ordered Mo1.5W1.5Si (No. 155); PBEsol+DMFT; linear specific heat coefficient γ 4.468 mJ/(mol K²)
Heusler GdPd2In, +2% biaxial strain in the (001) plane; PBEsol+DMFT; linear specific heat coefficient γ 5.520 mJ/(mol K²)
Co3Au3Sn2 (No. 6); PBEsol+DMFT; linear specific heat coefficient γ 41.176 mJ/(mol K²)
ScZrRuFe (110) (No. 216), 4.5 Å film; PBEsol+DMFT; linear specific heat coefficient γ 52.60 mJ/(mol K²)